DFT results

Al4HfTiO10 (space group Amm2) was studied in DFT-LDA, where its volume of the unit cell equals 330.5 Å³, its number of formula units Z equals 2 and its volume per atom equals 10.33 Å³.
rock-salt BaTe (space group Fm-3m) was studied in BEEF-vdW, where its volume of the unit cell equals 360.6 Å³, its number of formula units Z equals 4 and its volume per atom equals 45.08 Å³.
Gd2Ag5Al5 (space group Pmmm) was studied in PBE+U, where its volume of the unit cell (12 atoms) equals 233.3 Å³.
Within DFT (PBE), Cr11MnAs7 (space group Pm) is found to have a volume of the unit cell (19 atoms) of 265.2 Å³.
Within r2SCAN+rVV10, SnSiS3 (space group Pna2_1) is found to have a volume of the unit cell (20 atoms) of 494.2 Å³.
Within Stillinger-Weber (force field), Hg2Zn4S5Se (space group R3m) is found to have a volume of the unit cell (hexagonal axes, 36 atoms) of 791.1 Å³.
BaBiF6 (space group C222) was studied in r2SCAN+rVV10, where its volume of the unit cell (Z = 4) equals 501.4 Å³.
Within SevenNet-l3i5 (machine-learned potential), Ni2Co3Ru5 (space group Amm2) is found to have a volume of the unit cell (Z = 2) of 251.4 Å³.
Within r2SCAN+D4, sphalerite-type cadmium telluride is found to have a volume of the unit cell of 278.7 Å³ and a number of atoms in the cell of 8.
Within r2SCAN meta-GGA, Eu2(CN2)F2 (space group P-3m1) is found to have a volume of the unit cell (7 atoms) of 115.6 Å³ and a volume per atom of 16.52 Å³.
Rb2NpO4 (space group I4/mmm) was studied in r2SCAN meta-GGA, where its volume of the unit cell equals 260.5 Å³, its number of atoms in the cell equals 14 and its volume per atom equals 18.61 Å³.
La4MgAl (space group C2/m) was studied in r2SCAN meta-GGA, where its volume of the unit cell (Z = 2) equals 390.6 Å³.
Within DFT (PBEsol), MoVIr2 (space group P4/mmm) is found to have a volume of the unit cell (Z = 1) of 55.98 Å³.
Within HSE06 hybrid DFT, Pb4SSe2Te (space group C2/m) is found to have a volume of the unit cell of 477.8 Å³ and a number of formula units Z of 2.
Within r2SCAN meta-GGA, ReFe3Si4 (space group P4/mmm) is found to have a volume of the unit cell (8 atoms) of 88.08 Å³.
Al2BP3 (space group I-4m2) was studied in TM, where its volume of the unit cell (12 atoms) equals 205.5 Å³.